Computed values

## Al2O3 in C2/m, In migration by the interstitial mechanism, θ-phase, charge +3
HSE06 results
remark: The r2SCAN search in the smaller supercell gave a path whose top lies 0.5 eV above this path's highest saddle in that same cell; In r2SCAN a form with the displaced host atom further from the guest, or the host further rearranged, lies up to 0.5 eV below the lowest compact form; The r2SCAN search in 100 sites also met a path whose top is at only about 0.8 eV
migration barrier (along [0 1 0]): 1.07 eV

## orthorhombic YF$_{3}$, fluorine vacancy ($\mathrm{V_{F}}$) diffusion, +1 charge state
CCSD(T) embedded in RPA+ results
remark: not checked against measurements
migration barrier (one hop, over the second shortest distance, 2.56 Å): 0.16 eV

## bixbyite In$_{2}$O$_{3}$, $\mathrm{C_{i}}$ migration, +4 charge state
HSE06 results
migration barrier (in all three dimensions): 1.80 eV

## zircon-type HfSiO$_{4}$, $\mathrm{K_{i}}$ migration, +1 charge state
r²SCAN results
remark: this method missed its lab check
migration barrier (along [0 0 1]): 0.05 eV